First-principles data

| Compound | Space group | Functional | Result |
|---|---|---|---|
| Al2PdLa2 | C2/m | r²SCAN | imaginary part of the interband dielectric function at 0.5 eV 69; imaginary part of the interband dielectric function at 0.75 eV 57; imaginary part of the interband dielectric function at 1 eV 41; imaginary part of the interband dielectric function at 1.25 eV 32; imaginary part of the interband dielectric function at 1.5 eV 26; imaginary part of the interband dielectric function at 2 eV 22 |
| LaRhPt | P-6m2 | r²SCAN | imaginary part of the interband dielectric function at 0.5 eV 15; imaginary part of the interband dielectric function at 0.75 eV 13; imaginary part of the interband dielectric function at 1 eV 20; imaginary part of the interband dielectric function at 1.25 eV 31; imaginary part of the interband dielectric function at 1.5 eV 40; imaginary part of the interband dielectric function at 2 eV 33 |
| GaRu2Mg2 | P4/mbm | r²SCAN | imaginary part of the interband dielectric function at 3 eV 11; imaginary part of the interband dielectric function at 5 eV 9.3 |
| ZnNi2Si | P4/mmm | r²SCAN | imaginary part of the interband dielectric function at 0.5 eV 42; imaginary part of the interband dielectric function at 0.75 eV 29; imaginary part of the interband dielectric function at 1 eV 28; imaginary part of the interband dielectric function at 1.25 eV 18; imaginary part of the interband dielectric function at 1.5 eV 10; imaginary part of the interband dielectric function at 2 eV 8.4 |